tetragonal HfVTi2N4 (I4/mmm)
functional: GGA-PBEsol
remark: not the ground state; doubtful; without LO-TO splitting
highest phonon wavenumber at q = 0 (without LO–TO splitting): 610 cm^-1

trigonal YAlN2 (P3121)
functional: r²SCAN
remark: without LO-TO splitting
highest phonon wavenumber at q = 0 (without LO–TO splitting): 858 cm^-1

tetragonal Sr2RhPtSi2 (P-4m2)
functional: SevenNet-l3i5 (machine-learned potential)
remark: doubtful: it relaxed to a cell whose proportions differ from the given one's by over 8%; without LO-TO splitting
highest phonon wavenumber at q = 0 (without LO–TO splitting): 283 cm^-1

epsilon-VO(PO4) (Cc)
functional: r²SCAN
remark: without LO-TO splitting
highest phonon wavenumber at q = 0 (without LO–TO splitting): 1160 cm^-1

rhombohedral Pb3SnS4 (R-3m), at 2 GPa
functional: PET-MAD-S 1.6 (machine-learned potential)
remark: without LO-TO splitting
highest phonon wavenumber at q = 0 (without LO–TO splitting): 255 cm^-1

rhombohedral potassium hexafluoroiodate (R-3)
functional: SevenNet-0 (machine-learned potential)
remark: doubtful; without LO-TO splitting
highest phonon wavenumber at q = 0 (without LO–TO splitting): 554 cm^-1

hexagonal Be5Ti (P6/mmm)
functional: r²SCAN
remark: without LO-TO splitting
highest phonon wavenumber at q = 0 (without LO–TO splitting): 787 cm^-1

monoclinic In2Al3GaAs4P2 (Cm), at 3 GPa
functional: GGA-PBEsol
remark: without LO-TO splitting
highest phonon wavenumber at q = 0 (without LO–TO splitting): 406 cm^-1

hexagonal YAlCO (P63mc)
functional: vdW-DF2
remark: without LO-TO splitting
highest phonon wavenumber at q = 0 (without LO–TO splitting): 749 cm^-1

orthorhombic Zr3Bi2Ga (Cmcm)
functional: GGA-PBEsol
remark: without LO-TO splitting
highest phonon wavenumber at q = 0 (without LO–TO splitting): 205 cm^-1

hexagonal ZnMg3 (P-6m2)
functional: r²SCAN
remark: without LO-TO splitting
highest phonon wavenumber at q = 0 (without LO–TO splitting): 262 cm^-1

CaBiAsO6 (P312)
functional: SevenNet-0 (machine-learned potential)
remark: without LO-TO splitting
highest phonon wavenumber at q = 0 (without LO–TO splitting): 610 cm^-1

tetragonal Sr2ScO4 (I4/mmm)
functional: HSE06
remark: without LO-TO splitting
highest phonon wavenumber at q = 0 (without LO–TO splitting): 575 cm^-1

rhombohedral NaLi2Rh3Te6 (R-3)
functional: GGA-PBEsol
remark: without LO-TO splitting
highest phonon wavenumber at q = 0 (without LO–TO splitting): 223 cm^-1

trigonal CdZn3SSe3 (P3m1)
functional: r²SCAN
remark: without LO-TO splitting
highest phonon wavenumber at q = 0 (without LO–TO splitting): 315 cm^-1

hexagonal RhSn (P63/mmc)
functional: SG4
remark: without LO-TO splitting
highest phonon wavenumber at q = 0 (without LO–TO splitting): 211 cm^-1

La2YInO6 (P21/c)
functional: r²SCAN
remark: without LO-TO splitting
highest phonon wavenumber at q = 0 (without LO–TO splitting): 611 cm^-1

tetragonal Pt5Au (P4/mmm), +2.4% biaxial strain in the (001) plane, other dimensions held
functional: EAM (force field)
remark: without LO-TO splitting
highest phonon wavenumber at q = 0 (without LO–TO splitting): 124 cm^-1

monoclinic B4NP2As (Cm)
functional: GFN1-xTB (tight binding)
remark: without LO-TO splitting
highest phonon wavenumber at q = 0 (without LO–TO splitting): 865 cm^-1

tetragonal FeAgO4 (I-4), on the lattice of RuAgO4
functional: r²SCAN
remark: doubtful: it relaxed to a cell whose proportions differ from the given one's by over 8%; without LO-TO splitting
highest phonon wavenumber at q = 0 (without LO–TO splitting): 811 cm^-1

monoclinic Ga4SiO8 (C2/m), +4.5% biaxial strain in the (001) plane
functional: GGA-PBEsol
remark: without LO-TO splitting
highest phonon wavenumber at q = 0 (without LO–TO splitting): 841 cm^-1

cubic MoFeCoPb (F-43m)
functional: r²SCAN
remark: without LO-TO splitting
highest phonon wavenumber at q = 0 (without LO–TO splitting): 195 cm^-1

monoclinic Ba2Zn(BO3)2 (C2/m)
functional: r²SCAN
remark: without LO-TO splitting
highest phonon wavenumber at q = 0 (without LO–TO splitting): 1220 cm^-1

tetragonal Ag4Au2TaNbS8 (P-4m2), -3% biaxial strain in the (001) plane, other dimensions held
functional: SevenNet-0+D3(BJ) (machine-learned potential)
remark: without LO-TO splitting
highest phonon wavenumber at q = 0 (without LO–TO splitting): 367 cm^-1

monoclinic Li3NiCoMnO6 (C2)
functional: LDA
remark: without LO-TO splitting
highest phonon wavenumber at q = 0 (without LO–TO splitting): 594 cm^-1

orthorhombic GaAl2Bi3 (Pmn21)
functional: r²SCAN
remark: without LO-TO splitting
highest phonon wavenumber at q = 0 (without LO–TO splitting): 305 cm^-1